Simulation summary

We ran DFT (PBE) on YMn2O4 in I4_1/a, No. 88 (remark: not the ground state) and found that its net magnetic moment per formula unit is 7.0 μB.

We ran r2SCAN meta-GGA on CeZnTl in P6_3/mmc, No. 194 and found that its net magnetic moment per formula unit is 0.00 μB.

We ran r2SCAN meta-GGA on Tl2Ag2SnTe4 in Fmm2, No. 42 and found that its net magnetic moment per formula unit is 0.00 μB.

We ran HSE06 hybrid DFT on Ba7SrPb6Ti2O24 in R32, No. 155 and found that its net magnetic moment per formula unit is 0.00 μB.

We ran DFT (PBEsol) on HfTiTa2Mo2Pb2 in Cmmm, No. 65 and found that its net magnetic moment per formula unit is 0.00 μB.

When rhombohedral double perovskite La2NiMnO6 is calculated with r²SCAN+U, the net magnetic moment per formula unit is 5.0 μB.

When Hg3O2I in P-1, No. 2 is calculated with r²SCAN+D4, the net magnetic moment per formula unit is 0.00 μB.

We ran DFT (PBE) on LaZn4 in Cmcm and found that its net magnetic moment per formula unit is 0.00 μB.

When LiZr5Sb3 in P6_3/mcm, No. 193 is calculated with r2SCAN meta-GGA, the net magnetic moment per formula unit is 0.00 μB.

We ran DFT (PBEsol) on CrSn6Ge6Te13 in P1, No. 1 and found that its net magnetic moment per formula unit is 4.00 μB.

When FeCu2Zn4 in I4/mmm is calculated with PBEsol+SOC (remark: another spin order may be lower), the net magnetic moment per formula unit is 2.13 μB.

When CaF2 in Pnma is calculated with r2SCAN meta-GGA, the net magnetic moment per formula unit is 0.00 μB.

We ran r2SCAN meta-GGA on Sc2Ir5SiB2 in P4/mbm, No. 127 and found that its net magnetic moment per formula unit is 0.00 μB.

When Rh3Ga4Ge3 in R-3m, No. 166 is calculated with DFT (PBEsol), the net magnetic moment per formula unit is 0.00 μB.

We ran r²SCAN+rVV10 on SrPbMnO4 in I4mm, No. 107 and found that its net magnetic moment per formula unit is 0.00 μB.

We ran r2SCAN meta-GGA on Sc2ZrTaN5 in Cmc2_1, No. 36 and found that its net magnetic moment per formula unit is 0.00 μB.

When Tl2HfO3 in Pnma, No. 62 is calculated with r²SCAN+rVV10, the net magnetic moment per formula unit is 0.00 μB.

When Cs8Sm7GaGe8Se32 in P1, No. 1 is calculated with HSEsol (remark: 4f moments left out), the net magnetic moment per formula unit is 0.00 μB.

When MgAl4As4Te in P2_1, No. 4 is calculated with r2SCAN meta-GGA, the net magnetic moment per formula unit is 0.00 μB.

We ran r2SCAN meta-GGA on Co4BeSi8 in Pm-3m, No. 221 and found that its net magnetic moment per formula unit is 0.00 μB.

We ran r²SCAN+U on Ag2Ru2O7 in Fd-3m and found that its net magnetic moment per formula unit is 4.01 μB.

When PdIn6Sn2 in Amm2, No. 38 is calculated with r²SCAN+rVV10, the net magnetic moment per formula unit is 0.00 μB.

When Co2Ni3Al3 in Amm2, No. 38 is calculated with BEEF-vdW (remark: another spin order may be lower), the net magnetic moment per formula unit is 1.28 μB.

When Fe6Rh5Pt in P2/m, No. 10 is calculated with r2SCAN meta-GGA, the net magnetic moment per formula unit is 25.63 μB.